formula  space group  functional  constant-volume heat capacity at 50 K [J/(mol K)]  constant-volume heat capacity at 100 K [J/(mol K)]  constant-volume heat capacity at 200 K [J/(mol K)]  constant-volume heat capacity at 298 K [J/(mol K)]  constant-volume heat capacity at 600 K [J/(mol K)]  constant-volume heat capacity at 1000 K [J/(mol K)]
Mn3TiO8  P63mc  r²SCAN+U  12  53  148  208  271  289
ordered Ba1.5Ca0.5Si  Ibam  DFT (r2SCAN)  35.4  57.0  69.3  72.3  74.1  74.7